Simulation summary

Crystal; Space group; Theory; Result
Se3 Sn2; Pnma; r²SCAN+rVV10; energy separation ΔE to the next valence band 0.00 eV
ordered Mg0.125Zn0.875; Fm-3m; DFT-r2SCAN; zz component of the Mg electric-field-gradient tensor in its principal axis system 0.00 ×10²¹ V/m²
As1 Ca4 Cl1 Te2; I4/mmm; DFT-HSE06; theoretical lowest direct bandgap 2.352 eV
Heusler ScPd2Al; -; DFT-r2SCAN; "mean on-site interatomic force constant (IFC) for Sc 140 N/m; mean on-site interatomic force constant (IFC) for Pd 66 N/m; mean on-site interatomic force constant (IFC) for Al 88 N/m"